When orthorhombic Mg2NiS4 [Imma] is calculated with LDA, the cell volume V is 510.4 Å³ and the number of atoms in the cell is 28.
When trigonal Sc3Ir2Co [P-3m1] is calculated with PBEsol, the cell volume V (12 atoms) is 189.0 Å³.
We ran r2SCAN on cubic KSr4B3N6 [Im-3m] and found that its cell volume V (28 atoms) is 462.8 Å³.
When monoclinic gadolinium metaborate [C2/c] is calculated with TPSS, the cell volume V (Z = 4) is 397.6 Å³.
When PtPd2Al [P4/mmm] is calculated with PBEsol, the cell volume V is 57.32 Å³ and the number of atoms in the cell is 4.
When rhombohedral CuInAu2Sn2 [R3m] is calculated with HSEsol, the cell volume V (hexagonal axes, Z = 3) is 387.2 Å³ and the volume per atom is 21.51 Å³.
We ran PBEsol on Pd3Sb [Pm-3m] and found that its cell volume V (4 atoms) is 63.47 Å³ and its volume per atom is 15.87 Å³.
We ran r2SCAN on orthorhombic LaYO2Cl2 [Pmma] and found that its cell volume V (Z = 2) is 219.8 Å³.